formula, symmetry, case, theory, remark, result
double perovskite Ba2YSbO6, -, -, r2SCAN, doubtful: two programs disagree under PBEsol, wavenumber of the lowest-lying optical phonon at the Brillouin zone centre (negative if imaginary) 21.88 1/cm
ScLiS2, P3m1, -, HISS+SOC, -, wavenumber of the lowest-lying optical phonon at the Brillouin zone centre (negative if imaginary) 171.9 1/cm
CaSnO3, C2/m, -, rVV10, -, wavenumber of the lowest-lying optical phonon at the Brillouin zone centre (negative if imaginary) 50.71 1/cm
Cu6SnWSe4S4, Imm2, "+2.4% biaxial strain in the (010) plane, other dimensions held", PET-OMat-S (machine-learned potential), -, wavenumber of the lowest-lying optical phonon at the Brillouin zone centre (negative if imaginary) 50.61 1/cm
SrAgZn2In, Imm2, -, PBEsol, -, wavenumber of the lowest-lying optical phonon at the Brillouin zone centre (negative if imaginary) 69.58 1/cm
Ni2In2Ge, P-3m1, -, PBEsol, -, wavenumber of the lowest-lying optical phonon at the Brillouin zone centre (negative if imaginary) 106.6 1/cm; phonon-limited in-plane resistivity ρab at 300 K 9.993 μΩ cm; phonon-induced electrical resistivity in the c direction at 300 K 26.64 μΩ cm; λe-ph 0.229; mean free path of electrons at 300 K 13.29 nm
TaRuCu4, F-43m, -, HSE06, -, wavenumber of the lowest-lying optical phonon at the Brillouin zone centre (negative if imaginary) 104.0 1/cm
Ta8Al, I4/mmm, -, PBEsol, -, wavenumber of the lowest-lying optical phonon at the Brillouin zone centre (negative if imaginary) 62.68 1/cm
SrHN, I4mm, -, r2SCAN, -, wavenumber of the lowest-lying optical phonon at the Brillouin zone centre (negative if imaginary) 216.4 1/cm; average high-frequency dielectric constant 4.148; n∞ (orientational average) 2.037; double refraction (ne − no) -0.073
Pb2CdS2Se, Cm, +3% biaxial strain in the (001) plane, r2SCAN, -, wavenumber of the lowest-lying optical phonon at the Brillouin zone centre (negative if imaginary) 35.12 1/cm; average high-frequency dielectric constant 9.964; n∞ (orientational average) 3.157
Ag2MgSiO4, C2/m, -, r2SCAN, -, wavenumber of the lowest-lying optical phonon at the Brillouin zone centre (negative if imaginary) 86.23 1/cm; average high-frequency dielectric constant 5.432; n∞ (orientational average) 2.331
stannic sulfide, Fd-3m, "-3.6% uniaxial strain along [001], other dimensions held", PBEsol, -, wavenumber of the lowest-lying optical phonon at the Brillouin zone centre (negative if imaginary) 54.24 1/cm
Ba2LuPO6, Fm-3m, on the lattice of Ba2LuSbO6, PBEsol, -, wavenumber of the lowest-lying optical phonon at the Brillouin zone centre (negative if imaginary) -51.92 1/cm; average high-frequency dielectric constant 4.583; n∞ (orientational average) 2.141; double refraction (ne − no) 0.000
W2Ru3Cu3, Amm2, -, PBEsol, -, wavenumber of the lowest-lying optical phonon at the Brillouin zone centre (negative if imaginary) 95.35 1/cm; λe-ph 0.435; mean free path of electrons at 300 K 4.464 nm
CsNa2YCl6, R3, -, PBEsol, -, wavenumber of the lowest-lying optical phonon at the Brillouin zone centre (negative if imaginary) 37.03 1/cm; average high-frequency dielectric constant 2.703; n∞ (orientational average) 1.644; double refraction (ne − no) -0.006
ZnGa2GeO6, P-3m1, -, MACE-MPA-0+D3(BJ) (machine-learned potential), -, wavenumber of the lowest-lying optical phonon at the Brillouin zone centre (negative if imaginary) 49.22 1/cm
CaAg2GeS4, I222, "+1.5% uniaxial strain along [100], other dimensions held", PBEsol, -, wavenumber of the lowest-lying optical phonon at the Brillouin zone centre (negative if imaginary) 49.84 1/cm
epsilon-elemental iron, -, +1.5% biaxial strain in the (11-20) plane, LDA, -, wavenumber of the lowest-lying optical phonon at the Brillouin zone centre (negative if imaginary) 242.7 1/cm
NiCu3, Pmmm, -, MACE-MPA-0 (machine-learned potential), -, wavenumber of the lowest-lying optical phonon at the Brillouin zone centre (negative if imaginary) 117.2 1/cm
HfNbGaC, P-3m1, -, PBEsol, -, wavenumber of the lowest-lying optical phonon at the Brillouin zone centre (negative if imaginary) 66.82 1/cm; phonon-limited in-plane resistivity ρab at 300 K 34.84 μΩ cm; phonon-induced electrical resistivity in the c direction at 300 K 35.28 μΩ cm; λe-ph 0.295; mean free path of electrons at 300 K 8.350 nm
CaInGeH, P3m1, -, HISS, -, wavenumber of the lowest-lying optical phonon at the Brillouin zone centre (negative if imaginary) 118.0 1/cm
TaVCo6, Cmmm, -, SevenNet-0 (machine-learned potential), -, wavenumber of the lowest-lying optical phonon at the Brillouin zone centre (negative if imaginary) 87.64 1/cm
NaSrIrH6, F-43m, -, r2SCAN, -, wavenumber of the lowest-lying optical phonon at the Brillouin zone centre (negative if imaginary) 132.6 1/cm; average high-frequency dielectric constant 3.472; n∞ (orientational average) 1.863; double refraction (ne − no) 0.000
Cd3Hg2S5, R3m, -1% uniaxial strain along [0001], PBEsol, -, wavenumber of the lowest-lying optical phonon at the Brillouin zone centre (negative if imaginary) 21.32 1/cm
WMo2C3, Cm, -, PET-MAD-S 1.6 (machine-learned potential), -, wavenumber of the lowest-lying optical phonon at the Brillouin zone centre (negative if imaginary) 183.0 1/cm
SrPdPt2O6, Cmmm, "+4.5% biaxial strain in the (100) plane, other dimensions held", SevenNet-0 (machine-learned potential), -, wavenumber of the lowest-lying optical phonon at the Brillouin zone centre (negative if imaginary) 76.25 1/cm
NaLi2BrI2, I4/mmm, at 4 GPa, AM05, -, wavenumber of the lowest-lying optical phonon at the Brillouin zone centre (negative if imaginary) 47.07 1/cm; average high-frequency dielectric constant 4.031; n∞ (orientational average) 2.008; double refraction (ne − no) -0.032
CuAlF5, Immm, -, PBEsol, -, wavenumber of the lowest-lying optical phonon at the Brillouin zone centre (negative if imaginary) -44.37 1/cm
Ir3Al5, P2/m, -, PET-MAD-S 1.6 (machine-learned potential), -, wavenumber of the lowest-lying optical phonon at the Brillouin zone centre (negative if imaginary) 75.37 1/cm
BaPdGe3, I4mm, at 0.5 GPa, r2SCAN, -, wavenumber of the lowest-lying optical phonon at the Brillouin zone centre (negative if imaginary) 99.94 1/cm
SmIr2Ge2, I4/mmm, -, MACE-MPA-0 (machine-learned potential), -, wavenumber of the lowest-lying optical phonon at the Brillouin zone centre (negative if imaginary) 74.94 1/cm
Rb2CdBr4, I4/mmm, -, MACE-MPA-0 (machine-learned potential), -, wavenumber of the lowest-lying optical phonon at the Brillouin zone centre (negative if imaginary) 10.70 1/cm